Computed values

Formula	Space group	Case	Method	Result
Cr10Rh3Al2	I4/mmm	-	r²SCAN	atomic volume 13.6 Å³ per atom
ZrMnRuRh	F-43m	99Ru Mössbauer effect	r²SCAN	Ru isomer shift relative to Ru metal -0.28 mm/s; signed quadrupole coupling constant (QCC) of Ru 0.00 mm/s